{"compound": "CaGeO3 perovskite", "space_group": "Pnma", "method": "r²SCAN", "unit cell volume (Z = 4) [Å³]": 207.1}
{"compound": "GeP2SeZn2", "space_group": "I-4m2", "method": "r²SCAN", "unit cell volume [Å³]": 249.7, "number of atoms in the cell": 12}
{"compound": "Fe7Ga3", "space_group": "C2/m", "method": "MACE-MPA-0 (machine-learned potential)", "unit cell volume [Å³]": 247.9, "number of formula units Z": 2}
{"compound": "Hf2TiVO8", "space_group": "Immm", "method": "r²SCAN", "unit cell volume (Z = 2) [Å³]": 270.6}
{"compound": "RuPtAs6", "space_group": "C2/m", "method": "r²SCAN", "unit cell volume [Å³]": 624.3, "number of atoms in the cell": 32, "volume per atom [Å³]": 19.51}
{"compound": "Ni27GaSi26", "space_group": "Pm-3m", "method": "r²SCAN", "unit cell volume [Å³]": 592.9, "number of formula units Z": 1, "volume per atom [Å³]": 10.98}
{"compound": "F4Se", "space_group": "P212121", "method": "r2SCAN+rVV10", "unit cell volume [Å³]": 290.8, "number of atoms in the cell": 20}
{"compound": "GeLi2Zn", "space_group": "F-43m", "method": "PET-OMat-S (machine-learned potential)", "unit cell volume (16 atoms) [Å³]": 233.7}
{"compound": "MoCl3", "space_group": "P63/mcm", "method": "r2SCANh", "unit cell volume [Å³]": 216.2, "number of atoms in the cell": 8}
{"compound": "MoNi7", "space_group": "Fm-3m", "method": "EAM (force field)", "unit cell volume [Å³]": 364.6, "number of atoms in the cell": 32}
{"compound": "MgRh3H4", "space_group": "Pm-3m", "method": "r2SCAN+rVV10", "unit cell volume [Å³]": 64.40, "number of atoms in the cell": 8}
{"compound": "EuO4W", "space_group": "I41/a", "method": "PBE0", "unit cell volume [Å³]": 354.7, "number of atoms in the cell": 24}